First-principles data

PtMoSe₄ in P2/m, No. 10 by rev-vdW-DF2 => unit cell volume (Z = 1) 127.1 Å³
CuCd2GaTe4 in I-42m by GAM => unit cell volume (16 atoms) 549.6 Å³
Rb₄Ge(P₂S₆)₂ in C2/c, No. 15 by MS2 => unit cell volume 2423 Å³, number of formula units Z 4, volume per atom 28.84 Å³
Ta₇Fe₃B₈ in P6/mmm, No. 191 by PBE => unit-cell volume (Z = 1) 197.3 Å³, volume per atom 10.96 Å³